DFT results

potassium calcium chloride K₄CaCl₆ [R3̄c] | r2SCAN with spin–orbit coupling | spin-orbit-induced spin splitting in the valence band: 0.00 meV | linear-in-k valence-band spin-splitting parameter: 0.00 eV Å | SOC-induced conduction-band spin splitting: 0.00 meV | CB spin-splitting coefficient α: 0.00 eV Å
Mg-Pt-Bi compound Mg₁₀PtBi₄ [I4/m] | r2SCAN with spin–orbit coupling | spin-orbit-induced spin splitting in the valence band: 0.00 meV | linear-in-k valence-band spin-splitting parameter: 0.00 eV Å | SOC-induced conduction-band spin splitting: 0.00 meV | CB spin-splitting coefficient α: 0.00 eV Å
Ag₂SnGeS₄ [Pmn2₁] | r2SCAN with spin–orbit coupling | spin-orbit-induced spin splitting in the valence band: 0.00 meV | SOC-induced conduction-band spin splitting: 5 meV
KTlSiSe3 [C2/m] | r2SCAN with spin–orbit coupling | spin-orbit-induced spin splitting in the valence band: 0.00 meV | linear-in-k valence-band spin-splitting parameter: 0.00 eV Å | SOC-induced conduction-band spin splitting: 0.00 meV | CB spin-splitting coefficient α: 0.00 eV Å